Calculated properties

| compound | symmetry | theory | result |
|---|---|---|---|
| monoclinic K$_{2}$RuBr$_{4}$Cl$_{2}$ | C2/m, no. 12 | r²SCAN+rVV10 | nearest neighbours (Ru–Cl) 2.30 Å; nearest neighbours (Ru–Br) 2.51 Å; nearest neighbours (K–Cl) 3.23 Å |
| monoclinic KCr(CO$_{3}$)(PO$_{4}$) | P2$_{1}$, no. 4 | r²SCAN+U | nearest neighbours (C–O) 1.22 Å; nearest neighbours (P–O) 1.52 Å; nearest neighbours (Cr–O) 1.86 Å; nearest neighbours (K–O) 2.77 Å |
| tetragonal MoPd$_{12}$Sn$_{3}$ | P4/mmm, no. 123 | DFT (r2SCAN) | nearest neighbours (Mo–Pd) 2.74 Å; nearest neighbours (Pd–Pd) 2.74 Å; nearest neighbours (Pd–Sn) 2.80 Å |
| orthorhombic Y$_{3}$Cu$_{8}$Zn$_{3}$ | Immm, no. 71 | DFT (r2SCAN) | nearest neighbours (Cu–Zn) 2.45 Å; nearest neighbours (Y–Cu) 2.90 Å |
| Na3BaSr2BiAs2 | Amm2 | r²SCAN+rVV10 | nearest neighbours (Na–As) 3.00 Å; nearest neighbours (Na–Bi) 3.08 Å; nearest neighbours (Sr–As) 3.34 Å; nearest neighbours (Ba–As) 3.42 Å |
| monoclinic ordered NiAs$_{0.5}$P$_{0.5}$ | P2$_{1}$/c, no. 14 | DFT (r2SCAN) | nearest neighbours (Ni–P) 2.24 Å; nearest neighbours (Ni–As) 2.32 Å |
| orthorhombic Ta$_{3}$AlB$_{4}$ | Pmmm, no. 47 | DFT (r2SCAN) | nearest neighbours (B–B) 1.81 Å; nearest neighbours (Ta–B) 2.36 Å; nearest neighbours (Al–B) 2.40 Å |
| rhombohedral Si$_{2}$O$_{3}$Cl$_{2}$ | R-3, no. 148 | r²SCAN+rVV10 | nearest neighbours (Si–O) 1.61 Å; nearest neighbours (Si–Cl) 2.01 Å |
| orthorhombic Ce$_{2}$Ni$_{2}$Sn | Immm, no. 71 | DFT (r2SCAN) | nearest neighbours (Ni–Ni) 2.45 Å; nearest neighbours (Ni–Sn) 2.72 Å; nearest neighbours (Ce–Ni) 3.02 Å |
| monoclinic C$_{8}$H$_{12}$BrN$_{3}$O$_{3}$S | P2$_{1}$, no. 4 | r²SCAN+rVV10 | nearest neighbours (H–O) 0.98 Å; nearest neighbours (H–N) 1.02 Å; nearest neighbours (C–H) 1.08 Å; nearest neighbours (C–O) 1.23 Å; nearest neighbours (C–N) 1.31 Å; nearest neighbours (C–S) 1.80 Å |
| monoclinic Tl$_{2}$Se$_{3}$ | C2/c, no. 15 | r²SCAN+rVV10 | nearest neighbours (Se–Se) 2.39 Å; nearest neighbours (Tl–Se) 3.09 Å |
| cubic ScRuRhSi | F-43m, no. 216 | DFT (r2SCAN) | nearest neighbours (Ru–Si) 2.63 Å; nearest neighbours (Sc–Rh) 2.63 Å; nearest neighbours (Sc–Ru) 2.63 Å |